Computed values

B3 C11 F2 Li5 (P3) (start: r²SCAN, carriers: electrons) was studied in G0W0@r2SCAN, with spin-orbit coupling where it matters, averaged at 300 K, over all directions, where its mean G₀W₀ electron effective mass equals 0.17 mₑ.